compound	space group	functional	result
RhTi	No. 123	DFT-r2SCAN	spin polarisation of the current, negative for the minority spin 0.00 %; lowest plasma frequency of any direction 4.84 eV; highest plasma frequency of any direction 6.31 eV; resistivity times mean free path 7.4 10⁻¹⁶ Ω m²; resistivity times mean free path, along the best axis 5.9 10⁻¹⁶ Ω m²; resistivity times mean free path, along the worst axis 8.5 10⁻¹⁶ Ω m²
Al₃ZnAg₄	No. 187	DFT-r2SCAN	spin polarisation of the current, negative for the minority spin 0.00 %; lowest plasma frequency of any direction 6.08 eV; highest plasma frequency of any direction 6.68 eV; resistivity times mean free path 13.4 10⁻¹⁶ Ω m²; resistivity times mean free path, along the best axis 12.0 10⁻¹⁶ Ω m²; resistivity times mean free path, along the worst axis 14.2 10⁻¹⁶ Ω m²
Hf₈C₃N₄	No. 12	DFT-r2SCAN	spin polarisation of the current, negative for the minority spin 0.00 %; lowest plasma frequency of any direction 3.64 eV; highest plasma frequency of any direction 4.07 eV; resistivity times mean free path 22.3 10⁻¹⁶ Ω m²; resistivity times mean free path, along the best axis 19.4 10⁻¹⁶ Ω m²; resistivity times mean free path, along the worst axis 25.8 10⁻¹⁶ Ω m²
Sc3Se2S2	C2/m	r²SCAN+rVV10	spin polarisation of the current, negative for the minority spin 0.00 %; root-mean-square Fermi velocity 5.40 10⁵ m/s; lowest plasma frequency of any direction 2.60 eV; resistivity times mean free path 26.7 10⁻¹⁶ Ω m²; resistivity times mean free path, along the best axis 18.3 10⁻¹⁶ Ω m²; resistivity times mean free path, along the worst axis 39.0 10⁻¹⁶ Ω m²
ZnV₃C₂	No. 194	DFT-r2SCAN	spin polarisation of the current, negative for the minority spin 0.00 %; lowest plasma frequency of any direction 1.80 eV; highest plasma frequency of any direction 2.84 eV; resistivity times mean free path 19.3 10⁻¹⁶ Ω m²; resistivity times mean free path, along the best axis 15.7 10⁻¹⁶ Ω m²; resistivity times mean free path, along the worst axis 35.3 10⁻¹⁶ Ω m²
InZnPd	No. 62	r²SCAN+rVV10	spin polarisation of the current, negative for the minority spin 0.00 %; root-mean-square Fermi velocity 10.00 10⁵ m/s; lowest plasma frequency of any direction 4.92 eV; resistivity times mean free path 12.3 10⁻¹⁶ Ω m²; resistivity times mean free path, along the best axis 9.1 10⁻¹⁶ Ω m²; resistivity times mean free path, along the worst axis 19.8 10⁻¹⁶ Ω m²